Computed values

In2PtAg (P4/mmm) was studied in SevenNet-l3i5 (machine-learned potential) (remark: doubtful: it relaxed to a cell whose proportions differ from the given one's by over 8%), where its lowest optical phonon frequency at Γ (imaginary shown as negative) equals -29.18 cm^-1.
Within hybrid DFT (HSE06), RbKRuF6 (P312) is found to have a calculated bandgap of 2.52 eV.
Within DFT (r2SCAN), Au2InY (P63/mmc) is found to have a ratio of absorption cross-section to particle volume for a small sphere suspended in water at wavelengths of 400 to 700 nm of 20 μm²/μm³ and a ratio of absorption cross-section to particle volume for a small sphere suspended in water at wavelengths of 700 to 1350 nm of 7.0 μm²/μm³.
Within hybrid DFT (HSE06), CoF3 (cobalt trifluoride) (I4/mcm) is found to have a maximum absolute site-projected moment within Co spheres of 3.17 μ_B. As measured, CoF3 (rhombohedral VF3 type, R-3c) has an ordered moment of 4.4 μB (for Co, neutron diffraction).
Within r2SCAN+U, Sr2NiNbO6 (C2/m) is found to have a d ln M/d ln V of 2.13.
Within r2SCAN+U, K2UI4Br2 (C2/m) is found to have a m_h at 13° to the (100) plane normal of 2.6 m_0, a hole mass along the b-axis of 5.9 m_0 and a hole mass 13° off the c-axis of 13 m_0.
Within DFT (r2SCAN), the (01-12) Al3GePd4 surface (R3) is found to have a surface formation energy of 1.50 J/m2.
the (010) GaLa2Ni2 surface (C2/c) (8.2 Å slab) was studied in vdW-DF-C09, where its calculated bandgap equals 0.00 eV.
Within r2SCAN+rVV10, tetragonal WB (001) grown on hexagonal Mg (10-10) is found to have a work of interfacial separation of 2.46 J/m2, a minimum interfacial distance of 2.17 Å and a junction contact potential of 1.04 eV.
AgInS4Zr (Imma) was studied in hybrid DFT (HSE06), where its clamped-ion dielectric permittivity ε(∞) equals 7.29, its real part of the refractive index equals 2.70, its optical birefringence equals 0.124, its R (below E_g) equals 0.211 and its α_el equals 25.7 Å³ per formula unit.
Within DFT (r2SCAN), As5Co5V4 (I-4) is found to have an elastic stiffness C11 of 282 GPa, an elastic stiffness C12 of 118 GPa, an elastic stiffness C13 of 127 GPa, an elastic stiffness C33 of 282 GPa, an elastic stiffness C44 of 96.4 GPa and an elastic stiffness C66 of 85.7 GPa.
Within r2SCAN+U, NbVO4 (I41/a) is found to have a hole effective mass in the ab plane of 1.8 m_0 and a m_h* along c of 4.5 m_0.